DFT results

LaPt2Al2 (space group P4/nmm, No. 129) by r2SCAN+SOC -> D(E) averaged from about 0.2 eV below to about 0.2 eV above EF 0.671 states/eV per atom
CsY10Ni8Bi8Te4 (space group Pm) by r2SCAN+rVV10 -> volume 27 Å³/atom
ζ-vanadium pentoxide by DFT (r2SCAN) -> average Bader charge of V 2.30 e, average Bader charge of O -0.92 e
YNb4S8 (space group P63/mmc, No. 194) by hybrid DFT (HSE06) -> calculated band gap 0.0 eV
HgCrMo6Si14N28 (space group P-6, No. 174) by DFT (r2SCAN) -> mass density 3.87 g cm⁻³, ΔE vs. competing phases 35 meV per atom, cohesive energy Ec 5.78 eV per atom
InSCl (space group P21/c, No. 14) by r2SCAN+rVV10 -> In–S nearest-neighbor distance 2.49 Å, In–Cl nearest-neighbor distance 2.65 Å
TlVO(SO4)2 (space group P212121, No. 19), point defect Vac_O, crystallographic site 4a located at 0.05, 0.59, 0.36 by r2SCAN with HSE06 band edges (remark: further charges may be stable) -> ZPL (h⁺ capture at q = +1) 1.64 eV, structural relaxation energy after a defect of charge +1 captures a hole 0.99 eV, mean energy of the phonons coupled to hole capture by a centre of charge +1 76 meV, classical NMP hole-capture barrier (initial charge state +1) 0.10 eV
Sc3Ga5O12 (space group Ia-3d, No. 230), point defect Ga_i, at the defect's most favorable μ limit by r2SCAN with HSE06 band edges (remark: further charges may be stable) -> E_form at the VBM (q = +3) -5.51 eV, E_form at the VBM (q = +1) 2.26 eV
CaAg2SiTe4 (space group I-42m, No. 121) by r2SCAN+rVV10 and r2SCAN -> ν of the strongest IR band 345 cm⁻¹, IR intensity of the most intense mode 414 km/mol, total infrared intensity 1411 km/mol, highest polar longitudinal optical phonon frequency 361 cm⁻¹
SnIrS (space group P21/c, No. 14) by r2SCAN + SOC (remark: The undoped crystal's own electrons and holes change the coefficient by 10 μV/K or more up to 10¹⁹ per cm³ at 600 K and up to 10¹⁹ at 900 K, and the second set's often at heavier doping and lower temperature too. Those values hang on the gap, and on giving electrons and holes the same relaxation time. r2SCAN usually makes a gap too narrow. HSE06 gives these bands a gap of 0.70 eV) -> undoped electrical conductivity over relaxation time at 300 K 0.0035 ×10¹⁸ per Ω m s, undoped electrical conductivity over relaxation time at 600 K 0.23 ×10¹⁸ per Ω m s, undoped electrical conductivity over relaxation time at 900 K 1.2 ×10¹⁸ per Ω m s
zirconium silicate (space group I41/amd, No. 141) by hybrid DFT (HSE06) -> calculated Eg^dir 6.77 eV, mass density 4.66 g cm⁻³, ΔE vs. competing phases -20 meV per atom [measured: density 4.68 g/cm³ (zircon, 298 K, approximate)]
TiTaAl2C4(010) slab (space group C2/m, No. 12), 6.2 Å slab by DFT (LDA) -> valence band maximum below the vacuum level 5.2 eV
SrY2Pt9 (space group R-3m, No. 166) by DFT (r2SCAN) -> average Bader charge of Sr 1.43 e, average Bader charge of Y 1.84 e, average Bader charge of Pt -0.57 e
ZnCdMnNbO6 (space group P1, No. 1) by MACE-MPA-0 (machine-learned potential) -> Voigt–Reuss–Hill shear modulus 55.42 GPa, Young's modulus E in the Hill approximation 145.7 GPa, highest Gamma-point phonon wavenumber of the calculated cell 720.4 cm⁻¹, alloy formation enthalpy from the P1 parent compounds Zn2MnNbO6 and Cd2MnNbO6 5.958 meV per atom, VRH Poisson's ratio 0.315, aggregate compressional wave velocity VP 5.915 km/s
MgRhIr2 (space group Imm2, No. 44) by DFT (r2SCAN) -> CIE L* 85, CIELAB a* 0.00, CIE b* 0.00, C*ab 0.00
FeCoSi2 (space group P21, No. 4) by DFT (r2SCAN) -> Fe 3d projected DOS at the Fermi level (states/eV per Fe atom) 0.37, Co 3d projected DOS at the Fermi level (states/eV per Co atom) 0.10, Si 3p projected DOS at the Fermi level (states/eV per Si atom) 0.023
MgCd2Zn2Te5 (space group I-4m2, No. 119) by DFT (PBEsol) -> volume 31 Å³/atom
MgAl2Te4 (space group I-4, No. 82), holes in the valence band by r2SCAN + SOC -> peak relaxation-time-normalized power factor at 300 K 9.2 ×10¹⁰ W/(m K² s), peak relaxation-time-normalized power factor at 600 K 25 ×10¹⁰ W/(m K² s), peak relaxation-time-normalized power factor at 900 K 37 ×10¹⁰ W/(m K² s)
HfNi2Si3 (space group I4/mmm, No. 139) by DFT (r2SCAN) -> position of the reflectivity dip 450 nm, dip reflectance 47 %
Zr6GeSb2 (space group P31m, No. 157) by DFT (r2SCAN) -> unit cell dimension a 7.587 Å, cell length c 3.957 Å
Ag2GeTe3(010) slab (space group Imm2, No. 44), 13.1 Å slab by optB88-vdW (remark: doubtful) -> work function φ 5.0 eV
LaPd2O4 (space group I41/a), neutral O vacancy, O-rich by DFT (r2SCAN) -> formation energy 2.5 eV
MgPb4S5 (space group R-3m) by MACE-MPA-0 (machine-learned potential) -> volume 25 Å³/atom
strontium gallium tantalate (space group I4/m, No. 87), point defect V_Ga by hybrid DFT (HSE06) -> (+/3−) charge transition level above the VBM 1.30 eV, (+/3−) charge transition level below the CBM 4.37 eV
HfWCu4 (space group F-43m) by DFT (r2SCAN) -> volume 14 Å³/atom
Li2VOF4 (space group Cc) by r2SCAN+U -> width of the fully spin-polarized energy window below the VBM 2.27 eV, opposite-spin CBM relative to the overall CBM 0.80 eV
Nb2BSb (space group P63/mmc) by DFT (r2SCAN) -> real permittivity ε′ at 633 nm 3.8, absorptive part ε2 of the complex permittivity for 633 nm light 17
La2Ni4PtSb3 (space group P-4m2, No. 115) by DFT (r2SCAN) -> per-atom electron population of the occupied La(5d) states 2.3, occupied La 5d band center relative to the Fermi level -2.66 eV, per-atom electron population of the occupied La(4f) states 0.2, occupied La 4f band center relative to the Fermi level -1.86 eV, per-atom electron population of the occupied Ni(3d) states 8.9, occupied Ni 3d band center relative to the Fermi level -1.72 eV
Li2MgSi (space group P-43m, No. 215), point defect Cu_Mg, Wyckoff position 3c at (0, 0.5, 0.5), growth conditions giving the defect its lowest formation energy by r2SCAN with HSE06 band edges -> E_form at the VBM (q = 0) 0.74 eV, E_form at the VBM (q = -1) 0.75 eV
KCaLaCl6 (space group P-31c) by r2SCAN+rVV10 shifted to the HSE06 gap -> refractive index at 589 nm (E ⊥ c) 1.65, refractive index nc at 589 nm 1.62
Hg8Cd3RhTe8S4 (space group Cm, No. 8) by r2SCAN+rVV10 -> mass density 7.38 g cm⁻³, ΔE vs. competing phases 123 meV per atom, cohesive energy Ec 2.24 eV per atom
Hf4IrPt3 (space group Pmm2, No. 25) by DFT (r2SCAN) -> average Bader charge of Hf 1.83 e, average Bader charge of Ir -1.88 e, average Bader charge of Pt -1.81 e